Computed values

compound, symmetry, functional, remark, net magnetisation per formula unit [Bohr magnetons]
La2ZnO4, #139, r2SCAN+rVV10, -, 0.00
PdCu3Zn2, #12, r²SCAN, -, 0.00
Sr2FeWO6, #225, PBE, another spin order may be lower, 4.0
MgMn2Cl6, #12, LDA, not the ground state, 10.00
CrAl2, #141, optB86b-vdW, another spin order may be lower, 2.26
Tl3Pu3HfS8, #166, r2SCAN+rVV10, -, 0.00
Mn2FeB2, #127, LDA, -, 3.74
W2Mo2RuRhCo10, #44, PBEsol, another spin order may be lower, 2.19
Ba2VS4, #62, r2SCAN+rVV10, -, 1.00
Ba2TiO4, P21/c, HSE06, -, 0.00
Ti8Si, #139, r²SCAN, -, 0.00
Mg4PdAl3Cr4S16, P2/m, HSE06, -, 0.00
LiMgPdAl, R-3m, r²SCAN, -, 0.00
Lu2PdN2, #129, r²SCAN, -, 0.00
GdN, Fm-3m, r²SCAN, -, 7.0
Ca2Pd3O8, #166, r²SCAN, -, 0.00